First-principles data

## LiBC2O6 (space group C2)
r2SCAN+D4 results
magnetic moment: 0.00 μB/formula unit